DFT results

With Meep, on r2SCAN with the gap of HSE06, we obtain for Na$_{2}$MgSiO$_{4}$ in Pc a wire-grid polarizer extinction ratio at 193 nm of 0.4 dB and an optical transmission through the wire-grid polarizer (WGP) at 193 nm of 94 %.